- Pt₃IrSr₄ (#194): r2SCAN+rVV10 theoretical density 8.65 g/cc, decomposition energy (negative if stable) 43 meV atom⁻¹, energy of cohesion 4.90 eV atom⁻¹, total DOS at the Fermi energy 0.29 per eV per atom
- yttrium chloride (#148): r2SCAN+D4 theoretical density 2.64 g/cc; vs experimental value: YCl3 (C2/m): density 2.67 g/cm³
- strontium hexafluorozirconate (#84): r2SCAN theoretical density 4.40 g/cc, decomposition energy (negative if stable) 14 meV atom⁻¹, energy of cohesion 5.74 eV atom⁻¹
- AuTe₂Cl (#63): r2SCAN+rVV10 theoretical density 7.59 g/cc, energy of cohesion 2.88 eV atom⁻¹, total DOS at the Fermi energy 0.057 per eV per atom
- PtCa₂ (#62): r2SCAN theoretical density 5.86 g/cc, decomposition energy (negative if stable) 12 meV atom⁻¹, energy of cohesion 4.09 eV atom⁻¹, total DOS at the Fermi energy 0.32 per eV per atom
- YCo4P3 (P4/mmm): r2SCAN theoretical density 6.80 g/cc, decomposition energy (negative if stable) 45 meV atom⁻¹, energy of cohesion 4.92 eV atom⁻¹, total DOS at the Fermi energy 0.63 per eV per atom
- La2AgFeO6 (P21/c): r2SCAN+U theoretical density 6.88 g/cc, decomposition energy (negative if stable) 53 meV atom⁻¹
- Sc₂HgSe₄ (#227): r2SCAN+rVV10 theoretical density 5.66 g/cc, decomposition energy (negative if stable) 11 meV atom⁻¹, energy of cohesion 4.33 eV atom⁻¹
- Fe₄O₅ (#12): r2SCAN+U theoretical density 5.17 g/cc, decomposition energy (negative if stable) 47 meV atom⁻¹
- orthorhombic copper germanate (#51): r2SCAN theoretical density 5.03 g/cc, decomposition energy (negative if stable) 33 meV atom⁻¹, energy of cohesion 4.62 eV atom⁻¹; vs experimental value: density 5.11 g/cm³
- Ag₂BaSe₂ (#164): r2SCAN+rVV10 theoretical density 6.48 g/cc, decomposition energy (negative if stable) 18 meV atom⁻¹, energy of cohesion 3.82 eV atom⁻¹
- TaCsSe₃ (#36): r2SCAN+rVV10 theoretical density 6.05 g/cc, decomposition energy (negative if stable) -38 meV atom⁻¹, energy of cohesion 4.62 eV atom⁻¹
- ReBaO₃Cl₃ (#159): r2SCAN+rVV10 theoretical density 4.23 g/cc, energy of cohesion 4.86 eV atom⁻¹
- PdIrLu₂ (#123): r2SCAN theoretical density 13.98 g/cc, decomposition energy (negative if stable) 33 meV atom⁻¹, energy of cohesion 5.96 eV atom⁻¹, total DOS at the Fermi energy 0.51 per eV per atom
- Be₇P₂N₈ (#216): PBE theoretical density 3.13 g/cc, decomposition energy (negative if stable) 92 meV atom⁻¹, energy of cohesion 5.34 eV atom⁻¹
- zirconium monochloride (#166): r2SCAN+rVV10 theoretical density 4.66 g/cc, energy of cohesion 5.23 eV atom⁻¹, total DOS at the Fermi energy 0.23 per eV per atom